First-principles data

| formula | space group | functional | result |
|---|---|---|---|
| TaAlSi | P3212 | DFT (PBEsol) | cell volume V (Z = 3) 137.6 Å³ |
| BaCaTi2O6 | Cmcm, #63 | MACE-MPA-0 (machine-learned potential) | cell volume V 496.5 Å³; number of formula units Z 4; volume per atom 12.41 Å³ |
| AgAlSeS | I212121, #24 | DFT (r2SCAN) | unit cell volume 364.2 Å³; number of formula units Z 4 |
| Ti2PtAu | P4/mmm, #123 | DFT (PBEsol) | cell volume (Z = 1) 62.22 Å³ |
| TaNb2Sn | Ama2, #40 | DFT (PBE) | unit cell volume (Z = 4) 301.1 Å³ |
| Ru2GeTi | P4/mmm | DFT (r2SCAN) | cell volume V (Z = 1) 55.84 Å³ |
| ordered Rb0.8Li0.2H | R-3m, #166 | BLYP | cell volume (hexagonal axes) 736.1 Å³; number of atoms in the cell 30 |
| BaNb2Co2As4 | Pmna, #53 | r2SCAN+rVV10 | cell volume (18 atoms) 396.9 Å³; volume per atom 22.05 Å³ |
| YRhWO6 | P-1, #2 | DFT (r2SCAN) | unit cell volume 220.1 Å³; number of atoms in the cell 18 |
| InGa3Al2Te6 | Cm, #8 | SevenNet-l3i5+D3(BJ) (machine-learned potential) | volume of the unit cell (24 atoms) 726.6 Å³ |
| LuPtSn | P-62m, #189 | PET-OMat-S (machine-learned potential) | volume of the conventional unit cell (9 atoms) 190.9 Å³ |
| Mn3CoN | R3m | PET-OMat-S (machine-learned potential) | volume of the conventional unit cell (hexagonal axes) 162.1 Å³; number of atoms in the cell 15 |